## AuSn with 1/10 of the Sn sublattice occupied by Sb
DFT-r2SCAN results
volumetric change from elements to compound: 1.56 %
energy of formation ΔEf: -0.1736 eV/atom
E_hull (compound itself excluded from the hull): 0.0044 eV/atom

## half-Heusler HfCoSb
DFT-r2SCAN results
entropy of lattice vibrations at 50 K: 7.2 J/(mol K)
entropy of lattice vibrations at 100 K: 29.1 J/(mol K)
entropy of lattice vibrations at 200 K: 68.4 J/(mol K)
entropy of lattice vibrations at 298 K: 95.7 J/(mol K)
entropy of lattice vibrations at 600 K: 146.1 J/(mol K)
entropy of lattice vibrations at 1000 K: 183.9 J/(mol K)